Computed values

r²SCAN predicts that ThIrSi3 in I4mm has a Drude plasma frequency in the a direction of 4.2 eV and an ωp (E ∥ c) of 2.8 eV.
r²SCAN gives AuTi3C in Pm-3m a ħω_p of 2.8 eV, an rms electron speed at EF of 0.35 ×10⁶ m/s, a spin-summed Fermi-level DOS of 0.36 per eV per atom, a total e–ph coupling constant of 0.20, a λtr of 0.24 and a phonon energy at which the cumulative transport electron-phonon coupling reaches half its total of 26 meV.
PBEsol + spin-orbit coupling predicts that mitrofanovite Pt3Te4 in R-3m has a ħω_p of 4.3 eV, an rms electron speed at EF of 0.72 ×10⁶ m/s, a spin-summed Fermi-level DOS of 0.32 per eV per atom, a total e–ph coupling constant of 0.29, a λtr of 0.27 and a phonon energy at which the cumulative transport electron-phonon coupling reaches half its total of 12 meV.
PBEsol + spin-orbit coupling gives L12 TiIr3 in Pm-3m a ħω_p of 5.6 eV, an rms electron speed at EF of 0.50 ×10⁶ m/s, a spin-summed Fermi-level DOS of 0.69 per eV per atom, a total e–ph coupling constant of 0.38, a λtr of 0.38 and a phonon energy at which the cumulative transport electron-phonon coupling reaches half its total of 19 meV.
PBEsol + spin-orbit coupling gives Pt5La in P6/mmm a Drude plasma frequency in the a direction of 3.4 eV and an ωp (E ∥ c) of 5.2 eV.
GGA-PBEsol gives MnB in Cmcm an ωp for majority-spin electrons of 2.9 eV, a majority-spin electronic density of states N_↑(EF) of 0.30 per eV per atom, a majority-spin electron–phonon coupling constant λ of 0.27, a spin-resolved λtr for the majority channel of 0.32, a minority-spin plasma energy of 3.2 eV and a minority-spin density of states at the Fermi level of 0.26 per eV per atom.
r²SCAN predicts that Cu3Si in I4/mmm has a ħω_p of 7.4 eV, an rms electron speed at EF of 0.94 ×10⁶ m/s, a spin-summed Fermi-level DOS of 0.27 per eV per atom, a total e–ph coupling constant of 0.26, a λtr of 0.30 and a phonon energy at which the cumulative transport electron-phonon coupling reaches half its total of 20 meV.
GGA-PBEsol gives cubic Laves phase Ir2Eu an ωp for majority-spin electrons of 2.2 eV, a majority-spin electronic density of states N_↑(EF) of 1.45 per eV per atom, a majority-spin electron–phonon coupling constant λ of 0.71, a spin-resolved λtr for the majority channel of 0.76, a minority-spin plasma energy of 2.5 eV and a minority-spin density of states at the Fermi level of 0.23 per eV per atom.
r²SCAN predicts that Ni6YSi4 in P-6m2 has a ħω_p of 3.5 eV, an rms electron speed at EF of 0.34 ×10⁶ m/s, a logarithmic moment ωln of the Eliashberg function of 23 meV, an α²F(ω)/ω-weighted RMS phonon energy of 28 meV, an Eliashberg function moment 2∫ω α²F(ω) dω of 240 meV² and a phonon energy at 50% of the integrated e-ph coupling strength λ of 22 meV.
PBEsol + spin-orbit coupling gives IrCa2Si in R3m a Drude plasma frequency in the a direction of 4.3 eV and an ωp (E ∥ c) of 2.8 eV.
PBEsol + spin-orbit coupling gives BaAuGe3 in I4mm a ħω_p of 4.8 eV, an rms electron speed at EF of 0.88 ×10⁶ m/s, a spin-summed Fermi-level DOS of 0.25 per eV per atom, a total e–ph coupling constant of 0.36, a λtr of 0.37 and a phonon energy at which the cumulative transport electron-phonon coupling reaches half its total of 13 meV.
r²SCAN gives FeB-type zirconium monogermanide a ħω_p of 2.4 eV, an rms electron speed at EF of 0.49 ×10⁶ m/s, a logarithmic moment ωln of the Eliashberg function of 19 meV, an α²F(ω)/ω-weighted RMS phonon energy of 21 meV, an Eliashberg function moment 2∫ω α²F(ω) dω of 60 meV² and a phonon energy at 50% of the integrated e-ph coupling strength λ of 19 meV.